According to r²SCAN+rVV10, Y<sub>4</sub>AlTe<sub>3</sub> in Cmmm (remark: metallic, and in good metals electrons carry most of the heat) has a bulk over shear modulus of 1.88, a longitudinal sound speed of 4.31 km/s, a transverse sound speed of 2.41 km/s, a mean sound speed of 2.68 km/s, a Debye temperature of 260 K and a minimum lattice thermal conductivity of 0.54 W/(m K). At the r2SCAN meta-GGA level, BaCu<sub>5</sub>GaP<sub>2</sub> in P4/mmm (remark: metallic, and in good metals electrons carry most of the heat) shows a bulk over shear modulus of 2.20, a longitudinal sound speed of 4.53 km/s, a transverse sound speed of 2.41 km/s, a mean sound speed of 2.70 km/s, a Debye temperature of 317 K and a minimum lattice thermal conductivity of 0.81 W/(m K). According to r2SCAN meta-GGA, Sc<sub>2</sub>Zr<sub>2</sub>Co<sub>2</sub>In<sub>5</sub> in P2/m (remark: metallic, and in good metals electrons carry most of the heat) has a bulk over shear modulus of 1.76, a longitudinal sound speed of 4.59 km/s, a transverse sound speed of 2.61 km/s, a mean sound speed of 2.90 km/s, a Debye temperature of 317 K and a minimum lattice thermal conductivity of 0.73 W/(m K). According to r²SCAN+rVV10, C5H15NO6P2 in P-1 has a bulk over shear modulus of 1.75, a longitudinal sound speed of 3.70 km/s, a transverse sound speed of 2.11 km/s, a mean sound speed of 2.34 km/s, a Debye temperature of 343 K and a minimum lattice thermal conductivity of 1.1 W/(m K). According to r2SCAN meta-GGA, La2YMgC in P4/mmm (remark: metallic, and in good metals electrons carry most of the heat) has a bulk over shear modulus of 1.57, a longitudinal sound speed of 4.61 km/s, a transverse sound speed of 2.71 km/s, a mean sound speed of 3.00 km/s, a Debye temperature of 293 K and a minimum lattice thermal conductivity of 0.60 W/(m K). At the r²SCAN+rVV10 level, La<sub>2</sub>NiBi in Pnma (remark: metallic, and in good metals electrons carry most of the heat) shows a bulk over shear modulus of 1.83, a longitudinal sound speed of 3.41 km/s, a transverse sound speed of 1.91 km/s, a mean sound speed of 2.13 km/s, a Debye temperature of 207 K and a minimum lattice thermal conductivity of 0.43 W/(m K). At the r²SCAN+rVV10 level, C<sub>8</sub>H<sub>8</sub>Cu<sub>3</sub>Na<sub>2</sub>O<sub>16</sub> in P-1 shows a bulk over shear modulus of 2.06, a longitudinal sound speed of 3.61 km/s, a transverse sound speed of 1.96 km/s, a mean sound speed of 2.19 km/s, a Debye temperature of 292 K and a minimum lattice thermal conductivity of 0.84 W/(m K). At the r2SCAN meta-GGA level, Sc<sub>3</sub>Ag<sub>4</sub>Si<sub>4</sub> in Immm (remark: metallic, and in good metals electrons carry most of the heat) shows a bulk over shear modulus of 2.35, a longitudinal sound speed of 4.97 km/s, a transverse sound speed of 2.59 km/s, a mean sound speed of 2.89 km/s, a Debye temperature of 329 K and a minimum lattice thermal conductivity of 0.82 W/(m K). At the r2SCAN meta-GGA level, Zr<sub>3</sub>CP in Cmcm (remark: metallic, and in good metals electrons carry most of the heat) shows a bulk over shear modulus of 1.58, a longitudinal sound speed of 6.95 km/s, a transverse sound speed of 4.07 km/s, a mean sound speed of 4.51 km/s, a Debye temperature of 526 K and a minimum lattice thermal conductivity of 1.3 W/(m K). According to r2SCAN meta-GGA, MgZrPd<sub>2</sub>Sb<sub>2</sub> in I-42d has a bulk over shear modulus of 2.25, a longitudinal sound speed of 4.80 km/s, a transverse sound speed of 2.54 km/s, a mean sound speed of 2.84 km/s, a Debye temperature of 305 K and a minimum lattice thermal conductivity of 0.72 W/(m K). At the r2SCAN meta-GGA level, Ca3Cu4Si2 in C2/m (remark: metallic, and in good metals electrons carry most of the heat) shows a bulk over shear modulus of 2.19, a longitudinal sound speed of 4.82 km/s, a transverse sound speed of 2.57 km/s, a mean sound speed of 2.87 km/s, a Debye temperature of 317 K and a minimum lattice thermal conductivity of 0.77 W/(m K). At the r2SCAN meta-GGA level, Ta5Mo in P4/mmm (remark: metallic, and in good metals electrons carry most of the heat) shows a bulk over shear modulus of 3.35, a longitudinal sound speed of 4.35 km/s, a transverse sound speed of 2.01 km/s, a mean sound speed of 2.26 km/s, a Debye temperature of 259 K and a minimum lattice thermal conductivity of 0.69 W/(m K). At the r²SCAN+U level, MnCr<sub>2</sub>SbO<sub>8</sub> in Cmmm (remark: metallic, and in good metals electrons carry most of the heat) shows a bulk over shear modulus of 1.95, a longitudinal sound speed of 8.31 km/s, a transverse sound speed of 4.59 km/s, a mean sound speed of 5.11 km/s, a Debye temperature of 705 K and a minimum lattice thermal conductivity of 2.1 W/(m K). At the r2SCAN meta-GGA level, Ba<sub>2</sub>Sr(AsO<sub>4</sub>)<sub>2</sub> in R-3m shows a bulk over shear modulus of 2.16, a longitudinal sound speed of 4.95 km/s, a transverse sound speed of 2.65 km/s, a mean sound speed of 2.96 km/s, a Debye temperature of 355 K and a minimum lattice thermal conductivity of 0.92 W/(m K). At the r²SCAN+U level, MgMn(SeO<sub>4</sub>)<sub>2</sub> in I-4m2 shows a bulk over shear modulus of 2.42, a longitudinal sound speed of 5.83 km/s, a transverse sound speed of 3.01 km/s, a mean sound speed of 3.37 km/s, a Debye temperature of 440 K and a minimum lattice thermal conductivity of 1.3 W/(m K). At the r2SCAN meta-GGA level, Zr2CoCuZn in P21/m (remark: metallic, and in good metals electrons carry most of the heat) shows a bulk over shear modulus of 2.95, a longitudinal sound speed of 4.73 km/s, a transverse sound speed of 2.29 km/s, a mean sound speed of 2.57 km/s, a Debye temperature of 302 K and a minimum lattice thermal conductivity of 0.81 W/(m K). At the r2SCAN meta-GGA level, Ca<sub>5</sub>Rh<sub>2</sub> in C2/c (remark: metallic, and in good metals electrons carry most of the heat) shows a bulk over shear modulus of 1.99, a longitudinal sound speed of 4.22 km/s, a transverse sound speed of 2.31 km/s, a mean sound speed of 2.58 km/s, a Debye temperature of 253 K and a minimum lattice thermal conductivity of 0.53 W/(m K). At the r2SCAN meta-GGA level, ZrTi<sub>2</sub>Te in Cmcm (remark: metallic, and in good metals electrons carry most of the heat) shows a bulk over shear modulus of 2.15, a longitudinal sound speed of 5.46 km/s, a transverse sound speed of 2.93 km/s, a mean sound speed of 3.27 km/s, a Debye temperature of 359 K and a minimum lattice thermal conductivity of 0.86 W/(m K). According to r2SCAN meta-GGA, ScCo3P2 in C2/m (remark: metallic, and in good metals electrons carry most of the heat) has a bulk over shear modulus of 1.77, a longitudinal sound speed of 7.46 km/s, a transverse sound speed of 4.24 km/s, a mean sound speed of 4.71 km/s, a Debye temperature of 612 K and a minimum lattice thermal conductivity of 1.7 W/(m K). According to r2SCAN meta-GGA, MnCoRhSi in F-43m (remark: metallic, and in good metals electrons carry most of the heat) has a bulk over shear modulus of 2.31, a longitudinal sound speed of 6.48 km/s, a transverse sound speed of 3.40 km/s, a mean sound speed of 3.80 km/s, a Debye temperature of 492 K and a minimum lattice thermal conductivity of 1.4 W/(m K). According to r²SCAN+rVV10, BaAu<sub>2</sub>SnSb in I-4m2 (remark: metallic, and in good metals electrons carry most of the heat) has a bulk over shear modulus of 3.35, a longitudinal sound speed of 3.16 km/s, a transverse sound speed of 1.46 km/s, a mean sound speed of 1.65 km/s, a Debye temperature of 165 K and a minimum lattice thermal conductivity of 0.38 W/(m K). According to r2SCAN meta-GGA, MoNi<sub>2</sub>B<sub>4</sub> in Immm (remark: metallic, and in good metals electrons carry most of the heat) has a bulk over shear modulus of 2.30, a longitudinal sound speed of 7.97 km/s, a transverse sound speed of 4.18 km/s, a mean sound speed of 4.67 km/s, a Debye temperature of 686 K and a minimum lattice thermal conductivity of 2.2 W/(m K). According to r2SCAN meta-GGA, HfNi<sub>2</sub>Pt in P4/mmm (remark: metallic, and in good metals electrons carry most of the heat) has a bulk over shear modulus of 2.10, a longitudinal sound speed of 4.89 km/s, a transverse sound speed of 2.64 km/s, a mean sound speed of 2.95 km/s, a Debye temperature of 366 K and a minimum lattice thermal conductivity of 0.98 W/(m K). According to r2SCAN meta-GGA, ZnSnAsP in R3m has a bulk over shear modulus of 1.72, a longitudinal sound speed of 4.69 km/s, a transverse sound speed of 2.68 km/s, a mean sound speed of 2.98 km/s, a Debye temperature of 308 K and a minimum lattice thermal conductivity of 0.67 W/(m K). According to r2SCAN meta-GGA, Ni<sub>2</sub>PdAsTe in P2<sub>1</sub>/m (remark: metallic, and in good metals electrons carry most of the heat) has a bulk over shear modulus of 2.38, a longitudinal sound speed of 3.73 km/s, a transverse sound speed of 1.93 km/s, a mean sound speed of 2.17 km/s, a Debye temperature of 252 K and a minimum lattice thermal conductivity of 0.64 W/(m K). At the r²SCAN+rVV10 level, cadmium hydroxide chloride in P6<sub>3</sub>mc shows a bulk over shear modulus of 2.74, a longitudinal sound speed of 4.04 km/s, a transverse sound speed of 2.00 km/s, a mean sound speed of 2.25 km/s, a Debye temperature of 273 K and a minimum lattice thermal conductivity of 0.74 W/(m K). At the r2SCAN meta-GGA level, Ag<sub>8</sub>In<sub>3</sub> in C2/m (remark: metallic, and in good metals electrons carry most of the heat) shows a bulk over shear modulus of 4.24, a longitudinal sound speed of 3.47 km/s, a transverse sound speed of 1.47 km/s, a mean sound speed of 1.66 km/s, a Debye temperature of 187 K and a minimum lattice thermal conductivity of 0.51 W/(m K). According to r²SCAN+rVV10, SnGeS4 in C2/m has a bulk over shear modulus of 1.57, a longitudinal sound speed of 4.15 km/s, a transverse sound speed of 2.43 km/s, a mean sound speed of 2.70 km/s, a Debye temperature of 289 K and a minimum lattice thermal conductivity of 0.65 W/(m K). At the r2SCAN meta-GGA level, LaCo<sub>3</sub>Si<sub>7</sub> in R-3c (remark: metallic, and in good metals electrons carry most of the heat) shows a bulk over shear modulus of 1.32, a longitudinal sound speed of 7.40 km/s, a transverse sound speed of 4.54 km/s, a mean sound speed of 5.02 km/s, a Debye temperature of 621 K and a minimum lattice thermal conductivity of 1.6 W/(m K). According to r2SCAN meta-GGA, FePd<sub>5</sub>Se in P4/mmm (remark: metallic, and in good metals electrons carry most of the heat) has a bulk over shear modulus of 3.02, a longitudinal sound speed of 4.65 km/s, a transverse sound speed of 2.23 km/s, a mean sound speed of 2.50 km/s, a Debye temperature of 298 K and a minimum lattice thermal conductivity of 0.81 W/(m K). At the r2SCAN meta-GGA level, La<sub>3</sub>Ni<sub>2</sub>As<sub>2</sub>N<sub>3</sub> in I4/mmm (remark: metallic, and in good metals electrons carry most of the heat) shows a bulk over shear modulus of 1.96, a longitudinal sound speed of 5.61 km/s, a transverse sound speed of 3.09 km/s, a mean sound speed of 3.44 km/s, a Debye temperature of 403 K and a minimum lattice thermal conductivity of 1.0 W/(m K). According to r2SCAN meta-GGA, Sr<sub>2</sub>CuZn<sub>3</sub>Ge<sub>4</sub> in P-4m2 (remark: metallic, and in good metals electrons carry most of the heat) has a bulk over shear modulus of 2.12, a longitudinal sound speed of 4.27 km/s, a transverse sound speed of 2.30 km/s, a mean sound speed of 2.57 km/s, a Debye temperature of 283 K and a minimum lattice thermal conductivity of 0.68 W/(m K).